Calculated properties

rhombohedral Mo2V2Ta (R-3m, no. 166) was studied in DFT-r2SCAN, where its lightness in the CIE L*a*b* color space equals 82, its CIELAB red-green coordinate a* equals 0.00, its b* coordinate in CIELAB colour space equals 3 and its CIELAB chroma equals 4.

Hf3Au2Ga4 (C2/m) was studied in DFT-r2SCAN, where its lightness in the CIE L*a*b* color space equals 77, its CIELAB red-green coordinate a* equals 1, its b* coordinate in CIELAB colour space equals 2 and its CIELAB chroma equals 2.

orthorhombic Co3Mn (Pmmn, no. 59) was studied in DFT-r2SCAN, where its lightness in the CIE L*a*b* color space equals 82, its CIELAB red-green coordinate a* equals -1, its b* coordinate in CIELAB colour space equals 2 and its CIELAB chroma equals 2.

Within DFT-r2SCAN, tetragonal Al8Ni4Mg (I4/mmm, no. 139) is found to have a lightness in the CIE L*a*b* color space of 78, a CIELAB red-green coordinate a* of -1, a b* coordinate in CIELAB colour space of -4 and a CIELAB chroma of 4.

monoclinic SnNiSe4 (C2/m, no. 12) was studied in r²SCAN+rVV10, where its lightness in the CIE L*a*b* color space equals 72, its CIELAB red-green coordinate a* equals 8, its b* coordinate in CIELAB colour space equals 12 and its CIELAB chroma equals 15.

Y2CuZn16 (R3m) was studied in DFT-r2SCAN, where its lightness in the CIE L*a*b* color space equals 80, its CIELAB red-green coordinate a* equals 2, its b* coordinate in CIELAB colour space equals -6 and its CIELAB chroma equals 7.

tetragonal CuPd6Sc (P4/mmm, no. 123) was studied in DFT-r2SCAN, where its lightness in the CIE L*a*b* color space equals 79, its CIELAB red-green coordinate a* equals -3, its b* coordinate in CIELAB colour space equals -7 and its CIELAB chroma equals 8.

Within DFT-r2SCAN, tetragonal Al4IrSrSi2 (P4/mmm, no. 123) is found to have a lightness in the CIE L*a*b* color space of 75, a CIELAB red-green coordinate a* of -3, a b* coordinate in CIELAB colour space of 1 and a CIELAB chroma of 3.

tetragonal PtPd9Y2 (P4/mmm, no. 123) was studied in DFT-r2SCAN, where its lightness in the CIE L*a*b* color space equals 73, its CIELAB red-green coordinate a* equals 4, its b* coordinate in CIELAB colour space equals -6 and its CIELAB chroma equals 7.

Zr5Zn4Al (P4/mmm) was studied in DFT-r2SCAN, where its lightness in the CIE L*a*b* color space equals 80, its CIELAB red-green coordinate a* equals -2, its b* coordinate in CIELAB colour space equals 2 and its CIELAB chroma equals 3.

tetragonal InRh3La2As4 (P-4m2, no. 115) was studied in DFT-r2SCAN, where its lightness in the CIE L*a*b* color space equals 73, its CIELAB red-green coordinate a* equals 0.00, its b* coordinate in CIELAB colour space equals 2 and its CIELAB chroma equals 2.

Within DFT-r2SCAN, tetragonal Zn4PtSc5 (P4/mmm, no. 123) is found to have a lightness in the CIE L*a*b* color space of 74, a CIELAB red-green coordinate a* of 0.00, a b* coordinate in CIELAB colour space of 6 and a CIELAB chroma of 6.

Mg4PtAg2 (R-3m) was studied in DFT-r2SCAN, where its lightness in the CIE L*a*b* color space equals 88, its CIELAB red-green coordinate a* equals -1, its b* coordinate in CIELAB colour space equals 3 and its CIELAB chroma equals 3.

Y2Mo2Ge2C (C2/m) was studied in DFT-r2SCAN, where its lightness in the CIE L*a*b* color space equals 76, its CIELAB red-green coordinate a* equals -2, its b* coordinate in CIELAB colour space equals 2 and its CIELAB chroma equals 3.

Within DFT-r2SCAN, YZnGa3 (C2) is found to have a lightness in the CIE L*a*b* color space of 81, a CIELAB red-green coordinate a* of 1, a b* coordinate in CIELAB colour space of 0.00 and a CIELAB chroma of 1.

Within DFT-r2SCAN, tetragonal Al4CoLa2Ge2 (I4/mmm, no. 139) is found to have a lightness in the CIE L*a*b* color space of 72, a CIELAB red-green coordinate a* of 3, a b* coordinate in CIELAB colour space of -3 and a CIELAB chroma of 4.

Within DFT-r2SCAN, tetragonal InZnZr6 (P4/mmm, no. 123) is found to have a lightness in the CIE L*a*b* color space of 81, a CIELAB red-green coordinate a* of 0.00, a b* coordinate in CIELAB colour space of 5 and a CIELAB chroma of 5.

Within DFT-r2SCAN, trigonal InZn2Au2Sr (P-3m1, no. 164) is found to have a lightness in the CIE L*a*b* color space of 87, a CIELAB red-green coordinate a* of -2, a b* coordinate in CIELAB colour space of 4 and a CIELAB chroma of 4.

TmNiIn (P-62m) was studied in DFT-r2SCAN, where its lightness in the CIE L*a*b* color space equals 77, its CIELAB red-green coordinate a* equals -5, its b* coordinate in CIELAB colour space equals 2 and its CIELAB chroma equals 6.

tetragonal ordered SrIn2.5Al1.5 (P-4m2, no. 115) was studied in DFT-r2SCAN, where its lightness in the CIE L*a*b* color space equals 82, its CIELAB red-green coordinate a* equals 2, its b* coordinate in CIELAB colour space equals -7 and its CIELAB chroma equals 7.

ScPd2AgAl2 (P-3m1) was studied in DFT-r2SCAN, where its lightness in the CIE L*a*b* color space equals 77, its CIELAB red-green coordinate a* equals 5, its b* coordinate in CIELAB colour space equals 11 and its CIELAB chroma equals 12.

Within DFT-r2SCAN, Ca3Ag8 (Im-3m) is found to have a lightness in the CIE L*a*b* color space of 89, a CIELAB red-green coordinate a* of 1, a b* coordinate in CIELAB colour space of 3 and a CIELAB chroma of 4.

Within DFT-r2SCAN, monoclinic Pd8AsP2 (C2/m, no. 12) is found to have a lightness in the CIE L*a*b* color space of 78, a CIELAB red-green coordinate a* of 1, a b* coordinate in CIELAB colour space of 9 and a CIELAB chroma of 9.

tetragonal Al3Sc5C4 (P4/mbm, no. 127) was studied in DFT-r2SCAN, where its lightness in the CIE L*a*b* color space equals 72, its CIELAB red-green coordinate a* equals -2, its b* coordinate in CIELAB colour space equals 0.00 and its CIELAB chroma equals 2.